1. Au3 Pt9 Sb16 Y3 Zr9 (P1): an independent-particle absorption spectrum (r²SCAN, shifted to HSE06's gap) calculated blueshift of the optical absorption onset from the electronic band gap 0.33 eV, birefringence Δn at 589 nm 0.262, refractive index at 589 nm 5.23
2. Al2 Be1 N4 Si1 (Pc): an independent-particle absorption spectrum (r²SCAN+rVV10, shifted to HSE06's gap) calculated blueshift of the optical absorption onset from the electronic band gap 0.19 eV, birefringence Δn at 589 nm 0.034, refractive index at 589 nm 2.03